First-principles data

PbCuScS3 (space group Cmcm), (010)-oriented surface | r2SCAN meta-GGA | surface energy σ 0.31 J/m^2
SnSiO4 (space group Cmmm), (010)-oriented surface, 12.9 Å thick layer | MACE-MPA-0 (machine-learned potential) | surface energy σ 1.08 J/m^2
ZnBe3Se4 (space group P-43m), (110)-oriented surface | r2SCAN meta-GGA | surface energy σ 0.50 J/m^2
LaRhAsF (space group P4/nmm), (101)-oriented surface, 10.9 Å thick layer | OFR2 (remark: doubtful: it includes the strain energy of another functional's geometry) | surface energy σ 1.14 J/m^2
RbK2Ag3As2 (space group R-3m), (0001) surface | r2SCAN+rVV10 | surface energy σ 0.38 J/m^2
L12 ZrIr3, (211)-oriented surface | r2SCAN meta-GGA | surface energy σ 2.95 J/m^2
La3SbO3 (space group C2/m), (10-2)-oriented surface, 2 O termination above LaO | r2SCAN meta-GGA | surface energy σ 0.76 J/m^2
cubic HfO2, (331)-oriented surface | r2SCAN meta-GGA | surface energy σ 1.29 J/m^2